First-principles data

Calculations on amorphous Sb11Se89 with r²SCAN+rVV10 yield a constant-volume specific heat (harmonic approximation, 500 K) of 0.294 J/(g K) and a constant-volume specific heat (harmonic approximation, 600 K) of 0.295 J/(g K).
Calculations on Ca2Pd2Bi3 [C2/m] with r²SCAN+rVV10 yield a mean Bader charge on calcium atoms of 1.39 e, a mean Bader charge on palladium atoms of -0.90 e and a mean Bader charge on bismuth atoms of -0.32 e.
With r²SCAN+rVV10, we obtain for CsCaBi [P4/nmm, no. 129] a ⟨V$_{Bader}$⟩(Cs) of 45.3 Å^3, a ⟨V$_{Bader}$⟩(Ca) of 17.3 Å^3 and a ⟨V$_{Bader}$⟩(Bi) of 69.4 Å^3.
With DFT (r2SCAN), we obtain for Cu$_{8}$As$_{2}$P [Immm, no. 71] a Fermi-level DOS projected onto Cu 3d orbitals (per eV per Cu atom) of 0.087, a Fermi-level DOS projected onto As 4s orbitals (per eV per As atom) of 0.050, a Fermi-level DOS projected onto As 4p orbitals (per eV per As atom) of 0.38 and a Fermi-level DOS projected onto P 3p orbitals (per eV per P atom) of 0.29.